Crystal, Space group, Method, Result
BaIn2Se2Te2, Cccm, r²SCAN, conventional cell volume (28 atoms) 1004 Å³; volume per atom 35.86 Å³
SnSi2Ge, P3m1, GGA-PBE, conventional cell volume 199.6 Å³; number of formula units Z 2
InYTe2, R3m, GGA-PBEsol, conventional cell volume (hexagonal axes) 388.7 Å³; number of atoms in the cell 12
Ni, -, GGA-PBE, conventional cell volume (4 atoms) 43.55 Å³; volume per atom 10.89 Å³
Sc5Zr11HgB30Bi, P3m1, r²SCAN, conventional cell volume 531.8 Å³; number of atoms in the cell 48
Al2GeO5, Pnnm, r²SCAN, conventional cell volume (32 atoms) 361.6 Å³; volume per atom 11.30 Å³
Ca3Mn3SnGe2, Cmme, r2SCAN+rVV10, conventional cell volume (36 atoms) 804.2 Å³
CaSnSe2, R-3m, r2SCAN+rVV10, "conventional cell volume (hexagonal axes, 12 atoms) 321.5 Å³"
TiZn5, Cmmm, r2SCAN+SOC, conventional cell volume (Z = 2) 173.2 Å³; volume per atom 14.43 Å³
Si3Ge7, I-4m2, r²SCAN, conventional cell volume 438.3 Å³; number of formula units Z 2
PbCdS2, Cm, LDA, conventional cell volume (Z = 2) 178.2 Å³; volume per atom 22.27 Å³
BeCo2Ge, Fm-3m, GGA-PBEsol, conventional cell volume (16 atoms) 160.2 Å³; volume per atom 10.01 Å³
MgTe, Fm-3m, PET-OMat-S (machine-learned potential), conventional cell volume 213.1 Å³; number of formula units Z 4
Sc4Ru3Ga, R-3m, SevenNet-l3i5 (machine-learned potential), "conventional cell volume (hexagonal axes, Z = 3) 408.5 Å³; volume per atom 17.02 Å³"
Ba2Mg2As2O, P63/mmc, r²SCAN, conventional cell volume 349.7 Å³; number of atoms in the cell 14
Si2GeC, Cm, r²SCAN, conventional cell volume 358.6 Å³; number of atoms in the cell 24; volume per atom 14.94 Å³
Zn4SSe2Te, I-4, r²SCAN, conventional cell volume 372.1 Å³; number of formula units Z 2
alpha-GeTe, R3m, RPBE, "conventional cell volume (hexagonal axes, 6 atoms) 186.1 Å³"
Li2H4TeO6, C2/m, r2SCAN+rVV10, conventional cell volume (26 atoms) 224.4 Å³; volume per atom 8.630 Å³
C18H36F6N4NiO6S4, P-1, r2SCAN+rVV10, conventional cell volume 660.8 Å³; number of formula units Z 1
NaYI4, P2/m, r²SCAN, conventional cell volume 250.7 Å³; number of formula units Z 1
Sc2SiS, I41/amd, r²SCAN, conventional cell volume (Z = 4) 306.7 Å³
NbTi2MoN4, P4/mmm, GGA-PBEsol, conventional cell volume (8 atoms) 78.25 Å³
Mg5S3SeTe, R3m, HSE, conventional cell volume (hexagonal axes) 761.8 Å³; number of formula units Z 3